Computed values

r2SCAN meta-GGA run on hcp La finished: unit cell volume (2 atoms) = 75.80 Å³
MS2 run on hexagonal Cu3 Ge1 Mn2 [P6₃/mmc] (remark: not the ground state) finished: unit-cell volume = 157.2 Å³, number of formula units Z = 2
DFT-LDA run on SrHfH6 [C2/m] finished: conventional cell volume = 131.1 Å³, number of formula units Z = 2
r2SCAN+rVV10 run on RbTlSiTeSe2 [C2/m] finished: volume of the conventional unit cell = 791.5 Å³, number of formula units Z = 4, volume per atom = 32.98 Å³